* CdCl2-type FeCl2: GGA-PBE net moment 4.00 μB per formula unit
* NdIr2B2 (space group Fddd, no. 70): r²SCAN (remark: 4f moments left out) net moment 0.00 μB per formula unit
* NiTe2O5 (space group C2/c): r²SCAN+U net moment 0.00 μB per formula unit
* Pu2NI3 (space group C2/m): r²SCAN+rVV10 net moment 10.00 μB per formula unit